First-principles data

Q: What does r2SCAN+rVV10 give for Ir3Ge2Te (P21/c)?
A: The unit cell volume (Z = 8) is 813.1 Å³.

Task: estimate the HSE06 hybrid DFT result for rhombohedral Li2PbGeCl6 (R3).
Answer: unit cell volume (hexagonal axes, 30 atoms) 772.1 Å³

Q: What does DFT (PBEsol) give for tetragonal Ti2W3Tc (P4/mmm)?
A: The unit cell volume is 91.20 Å³ and the number of atoms in the cell is 6.

Q: What does r2SCAN meta-GGA give for TiNbGaAl (Pmmm)?
A: The unit cell volume (Z = 1) is 64.03 Å³.